Compound & Symmetry & Theory & Remark & Result \\
\hline
VSb$_4$O$_{12}$ & P1 & r2SCAN+U & - & unit cell volume (17 atoms) 204.0 Å³ \\
In$_4$Al$_2$P$_3$As$_3$ & P3m1 & GFN1-xTB (tight binding) & - & unit-cell volume 297.1 Å³; number of atoms in the cell 12 \\
Co$_3$Ni$_3$Cu & Pmma & r²SCAN & - & cell volume 301.3 Å³; number of formula units Z 4; volume per atom 10.76 Å³ \\
Rb$_2$Li$_2$MgZnSe$_4$ & C222 & PBEsol+D3(BJ) & - & cell volume 463.6 Å³; number of formula units Z 2 \\
Lu$_3$InGaN$_5$ & Imm2 & r²SCAN & - & volume of the unit cell (Z = 2) 249.2 Å³ \\
CoNiGeSi$_3$ & R3m & HSE12+SOC & - & cell volume V (hexagonal axes, Z = 3) 232.8 Å³; volume per atom 12.93 Å³ \\
CuBiTe2 & I-42d & SevenNet-0 (machine-learned potential) & - & unit cell volume 549.1 Å³; number of formula units Z 4; volume per atom 34.32 Å³ \\
Mn$_4$Co$_3$Ir$_5$Ga$_4$ & P$\bar{4}$3m & r²SCAN & - & cell volume (Z = 1) 213.3 Å³; volume per atom 13.33 Å³ \\
TiMoS3Se & P3m1 & PBE+D3(BJ) & - & unit cell volume (6 atoms) 110.3 Å³; volume per atom 18.38 Å³ \\
FeCo2Pt5Ni2 & P2/m & r²SCAN & - & volume of the conventional unit cell 133.7 Å³; number of atoms in the cell 10 \\
LaY$_2$Si$_6$ & R$\bar{3}$m & DFT-LDA & - & volume of the unit cell (hexagonal axes, Z = 3) 512.8 Å³; volume per atom 18.99 Å³ \\
LiSbSe$_2$ & P2$_1$/m & r²SCAN & - & unit cell volume 197.6 Å³; number of atoms in the cell 8; volume per atom 24.70 Å³ \\
Pb5Sb & R32 & GGA-PBEsol & - & conventional cell volume (hexagonal axes) 524.6 Å³; number of atoms in the cell 18 \\
S & P3$_2$21 & rev-vdW-DF2 & doubtful: it relaxed to a cell whose proportions differ from the given one's by over 8% & volume of the conventional unit cell 210.8 Å³; number of atoms in the cell 9 \\
NaEuAsS$_4$ & Ama2 & GGA-PBE & - & volume of the unit cell (28 atoms) 684.9 Å³ \\
HfThSi$_2$O$_8$ & I$\bar{4}$m2 & GGA-PBEsol & - & volume of the conventional unit cell 288.4 Å³; number of atoms in the cell 24 \\